{"formula": "InGaAs₂", "sg": "Pmn2₁, orthorhombic", "xc": "DFT-PBEsol", "unit cell volume [Å³]": 202.6, "number of atoms in the cell": 8}
{"formula": "In₄GaAs₄Sb", "sg": "R3m, rhombohedral", "xc": "DFT-HSE06", "unit cell volume (hexagonal axes) [Å³]": 857.4, "number of formula units Z": 3, "volume per atom [Å³]": 28.58}
{"formula": "C₃H₅Sb₃O₈", "sg": "Cmc2₁, orthorhombic", "xc": "rVV10", "unit cell volume (Z = 4) [Å³]": 855.9}
{"formula": "Y₂O₂(CN₂)", "sg": "P3̄m1, trigonal", "xc": "DFT-PBE", "unit cell volume (7 atoms) [Å³]": 98.91}